Computed values

Tm2Ge2O7 [P41212] was studied in DFT-r2SCAN, where its m_h (∥ ab) equals 30 m_0 and its hole eff. mass (c direction) equals 6.0 m_0.
amorphous HfAlSiZrOx (Hf:Al:Si:Zr = 35:31:26:8) was studied in r2SCAN+rVV10 (remark: a learned potential made the glass), where its mass per unit volume equals 5.41 g/cc.